Crystal, Symmetry, Functional, Result
SrPd2Si2, I4/mmm, DFT (LDA), volume of the conventional unit cell (10 atoms) 176.0 Å³; volume per atom 17.60 Å³
W2Mo, Cmme, DFT (LDA), conventional cell volume (12 atoms) 184.6 Å³
La2RuCo3, P63/mmc, PET-OMat-S (machine-learned potential), unit-cell volume 203.6 Å³; number of formula units Z 2
orthorhombic ScAlN2, "Cmmm, no. 65", PET-OMat-S+D3(BJ) (machine-learned potential), cell volume V 204.5 Å³; number of formula units Z 4
Lu2SiSe, R-3m, optB88-vdW, cell volume V (hexagonal axes) 277.1 Å³; number of atoms in the cell 12; volume per atom 23.09 Å³
Ti4Al, Imma, DFT (r2SCAN), unit cell volume 331.1 Å³; number of atoms in the cell 20
cubic Pd2MnSn, "Fm-3m, no. 225", DFT (LDA), conventional cell volume 244.3 Å³; number of formula units Z 4
rhombohedral MgCdZn2S4, "R3m, no. 160", MACE-MPA-0 (machine-learned potential), conventional cell volume (hexagonal axes) 537.6 Å³; number of formula units Z 3